[r²SCAN + spin-orbit coupling] ZnSiAsP [I212121]: intrinsic S_aa(900 K) = 147 μV/K, undoped thermopower at 900 K with ∇T along b = -64 μV/K, Seebeck coefficient S_c of the undoped material at 900 K = -136 μV/K